[DFT (r2SCAN)] B2 LuMg in No. 221: average Bader volume per Lu atom = 26.3 Å³, average Bader volume per Mg atom = 25.1 Å³
[DFT (r2SCAN)] CoSeS in Pmn21, no spin (remark: doubtful: it includes the strain energy of another functional's geometry): energy relative to the ferromagnetically initialized state = 156.8 meV per Co atom
[hybrid DFT (HSE06)] ordered GaAs0.8Sb0.2 in No. 82: calculated minimum direct energy gap = 1.176 eV
[DFT (r2SCAN)] ScVB4 in No. 191: cell volume per atom = 8.8 Å3/atom
[DFT (r2SCAN)] Tb2CuB8O16 in P21/c (remark: 4f levels left out): energy above the ground-state hull = 24 meV/atom, density = 4.52 g cm⁻³, total magnetic moment μ_tot excluding 4f electrons = 1 μB per formula unit
[r2SCAN with HSE06 band edges] LaGe–InGaP2(001) interface (remark: this method failed its lab check): Schottky barrier to the valence band = 1.64 eV
[DFT (r2SCAN)] Sc2PdB3C3Bi(0001) surface in No. 146: surface energy γ = 1.47 J m-2
[DFT (r2SCAN)] double perovskite Sr2CuOsO6: site-averaged Cu spin moment (incl. induced contributions) = 0.79 μ_B, site-averaged Os spin moment (incl. induced contributions) = 1.78 μ_B
[hybrid DFT (HSE06)] Fr2WBr6, film with its surfaces parallel to the (111) planes, roughly 12 angstroms thick, using the ordered phase's crystallographic axes, outermost bromine atoms replaced by iodine: calculated band gap = 0.00 eV
[DFT (LDA)] Ti3Co2Cu in No. 123, under biaxial strain of -1.5% in the (001) plane: density of states within about 0.2 eV of the Fermi energy = 1.318 states/eV per atom, maximum spin magnetic moment on a single atom = 0.000 μ_B
[r2SCAN+U] YCr(PO4)2 in No. 164: ΘCW = -35 K
[r2SCAN+rVV10] Ba5SrS6 in No. 12, absolute temperature 300 K: cutoff frequency for 50% of the phonon heat transport = 35 1/cm, cutoff frequency for 90% of the phonon heat transport = 86 1/cm
[r2SCAN+rVV10] glassy 75SiO2–16.9Al2O3–8.1B2O3 (mol%) (remark: a learned potential made the glass; this method failed its lab check; its conductivities tend to be low): harmonic (Allen-Feldman) thermal conductivity at 600 K = 1.08 W/(m·K)
[DFT (r2SCAN)] SrRhZn3 in No. 12: shear modulus of elasticity = 21.0 GPa, E = 56.9 GPa, lateral contraction ratio ν = 0.35, density = 6.26 g cm⁻³, bulk modulus = 61.0 GPa, universal anisotropy index (5G_V/GR + KV/KR − 6) = 3.9
[r2SCAN+rVV10] NaFeS2 in No. 12: calculated band gap = 1.33 eV
[hybrid DFT (HSE06)] MgHfPt2Bi2 in No. 43, substitutional Nb impurity at the Hf site (Nb_{Hf}), 1 out of 4 (remark: doubtful: it includes the strain energy of another functional's geometry): energy of substitution = 1.89 eV
[hybrid DFT (HSE06)] BaSrNBr in No. 160: calculated band gap = 2.71 eV
[DFT (r2SCAN)] CuZn7 in Fm-3m: plasma frequency = 9.40 eV, r.m.s. Fermi speed = 12.9 ×10⁵ m/s, λ × ρ0 = 7.67 ×10⁻¹⁶ Ω m²
[r2SCAN+rVV10 shifted to the HSE06 gap] Tl3CePm2S6 in No. 12: refractive index at 589 nm for light polarized along a = 2.46, refractive index for 589 nm light polarised parallel to the b-axis = 2.46, RI (λ = 589 nm, ⊥ ab plane) = 2.48
[DFT (r2SCAN)] Pd2Pt5P2 in P-1: Vzz(P) = -2.33 ×10²¹ V/m², EFG asymmetry (P) = 0.79
[hybrid DFT (HSE06)] bixbyite In2O3 in No. 206, substitutional Be impurity at the In site (Be_{In}), Wyckoff position 24d at (0.28, 0, 0.25): E(3+/2+) - E_VBM = 0.72 eV, E_CBM - E(3+/2+) = 1.87 eV, E(2+/+) - E_VBM = 0.78 eV, E_CBM - E(2+/+) = 1.82 eV, E(+/−) - E_VBM = 1.49 eV, E_CBM - E(+/−) = 1.11 eV
[r2SCAN+rVV10] Cs3Sc2Cl9 in No. 167: n-type DOS effective mass = 11 mₑ, Nc at room temperature = 9.4e+20 cm^-3, energy separation to the next conduction band = 0.00 eV, mh* = 2.9 mₑ, hole density-of-states effective mass = 2.4 mₑ, effective density of states in the valence band at room temperature = 9.5e+19 cm^-3
[r2SCAN+rVV10] glassy 75SiO2–19Al2O3–6CaO (mol%) (remark: a learned potential made the glass): density = 2.38 g cm⁻³
[r2SCAN+SOC] BaAgBi(11-20) surface in No. 187, 4.9 Å thick film: surface ionization energy = 3.17 eV